First-principles data

trigonal ScInAlN3 (space group No. 156), under uniaxial strain of -2.4% in the [0001] direction by r2SCAN meta-GGA -> mean transverse strain 0.836 %